Q: What does HSE06@PBE give for trigonal Cs2RbI3 in P-3m1, No. 164?
A: The calculated bandgap is 4.73 eV.

Measurements on unstrained LiBr (NaCl structure, Fm-3m) find a Young's modulus of 37.67 GPa (polycrystal, 298 K, Voigt-Reuss-Hill average of single-crystal constants, from single-crystal elastic constants). Measurements on unstrained LiBr (rock salt, Fm-3m) find a shear modulus of 14.7 GPa (300 K, Hill average of single-crystal elastic constants, ultrasonic pulse).
Q: What does r2SCAN meta-GGA give for cubic lithium bromide (LiBr) in Fm-3m, No. 225 (at the lattice parameters of LiCl)?
A: The Voigt–Reuss–Hill shear modulus is 40.69 GPa, the Young's modulus E in the Hill approximation is 102.0 GPa, the elastic constant C11 is 130.2 GPa and the elastic constant C12 is 38.20 GPa.

Q: What does HSE06 hybrid DFT give for orthorhombic LuTeF in Pnma, No. 62?
A: The calculated bandgap is 2.53 eV.

In experiments on SnSe2 (P-3m1), the surface electron affinity is 5.18 eV (n-type).
Q: What does PBE+D3(BJ) give for a two-dimensional crystal of 1T-stannic selenide (3 layers thick)?
A: The surface electron affinity χ is 5.24 eV.

Task: estimate the DFT (PBE) result for hexagonal lutecium (Lu) in P6_3/mmc, No. 194.
Answer: lowest zone-center optical phonon frequency (negative if imaginary) 69.34 cm⁻¹

Task: estimate the r2SCAN meta-GGA result for rhombohedral rubidium thiocyanate (RbSCN) in R3m, No. 160.
Answer: calculated direct gap Eg^dir 4.78 eV

As measured, TiAl (phase not stated) at ambient pressure has a resistivity of 48.5 μΩ cm (fused sample).
Task: estimate the DFT (PBEsol) result for γ-titanium monoaluminide (under an applied pressure of 15 GPa).
Answer: room-temperature resistivity 16.5 micro-ohm cm

Q: What does HSE06@PBE give for hafnium zirconate (HfZrO4) in Pmmn, No. 59?
A: The calculated bandgap is 6.27 eV.